First-principles data

1. C6H16Cl2P2Sn in P-1: HSE06 calculated Eg (direct) 4.32 eV, calculated band-gap energy (incl. SOC) 4.24 eV, calculated lowest direct energy gap with spin–orbit effects 4.29 eV
2. BaPt3 in R-3m, no. 166: r2SCAN unscreened plasma energy of the conduction electrons 5.57 eV, minimum unscreened plasma energy over polarizations 1.54 eV, lowest plasmon energy 20.43 eV, −ε′/ε″ (633 nm) 0.43, percentage of solar radiation absorbed by an opaque slab 41 %
3. Y2Pt6Al in C2/m, no. 12, -0.75% biaxial strain in the (001) plane: LDA DOS within ~0.2 eV of EF 0.443 states/eV per atom
4. Ba2RhZn4 in I4/mmm, no. 139: r2SCAN average Bader volume per Ba atom 31.8 Å^3, average Bader volume per Rh atom 23.4 Å^3, average Bader volume per Zn atom 28.3 Å^3
5. HfSn2 in Fddd, no. 70: r2SCAN Hf 5d projected DOS at the Fermi level (states/eV per Hf atom) 0.61, Sn 5s projected DOS at the Fermi level (states/eV per Sn atom) 0.031, Sn 5p projected DOS at the Fermi level (states/eV per Sn atom) 0.16
6. MgPdAl in Imma: r2SCAN incompressibility 109 GPa
7. Y3Au2Al9 in Immm, no. 71: r2SCAN real part of the dielectric function at 633 nm 6.6, optical dielectric constant (imaginary part, 633 nm) 29
8. monoclinic SrBi2O4 (100) on a zinc-blende BN (100) substrate, lattice match 2: r2SCAN+rVV10 with HSE06 band edges band offset VBM(SrBi2O4) − VBM(BN) -1.65 eV, band offset CBM(SrBi2O4) − CBM(BN) -3.91 eV
9. NbTa4Mo in C2/m, no. 12: HSE06 incompressibility 209 GPa
10. rock-salt YbSe in Fm-3m, no. 225: r2SCAN+rVV10 shear modulus of elasticity 46.1 GPa, E-modulus 110 GPa, Poisson's ratio ν 0.19, D_calc 8.65 g cm⁻³, modulus of hydrostatic compression 59.7 GPa, universal elastic anisotropy (AU) 0.87 [measured: bulk modulus 61 GPa]
11. RhGe contact to CdSe (10-10): r2SCAN specific interface energy γi 1.17 J/m^2
12. Mg3Si9B36C in R3m, no. 160, n-type carriers: HSE06+SOC thermopower at 900 K for a doping level of 1e+18 cm⁻³ -637 μV K⁻¹, thermopower at 900 K for a doping level of 1e+19 cm⁻³ -439 μV K⁻¹, thermopower at 900 K for a doping level of 1e+20 cm⁻³ -248 μV K⁻¹, thermopower at 900 K for a doping level of 1e+21 cm⁻³ -95 μV K⁻¹
13. cubic NaF (100) deposited on cubic SiC2N4 (100), lattice match 2: r2SCAN+rVV10 ideal work of separation (W_sep) 0.0502 J/m^2, shortest interatomic distance across the interface 2.57 Å, interface dipole 0.439 eV
14. Cs2WSe4 in Pnma: r2SCAN+rVV10 calculated energy gap 1.79 eV
15. ordered TaAs0.75P1.25 in P1, no. 1: PET-OMAD-S (machine-learned potential) incompressibility 151 GPa
16. LiTi2O4 in P2/m, no. 10: r2SCAN+U reflectivity (450 nm) 12 %, reflectivity (550 nm) 9 %, reflectivity (633 nm) 7 %, reflectivity (650 nm) 7 %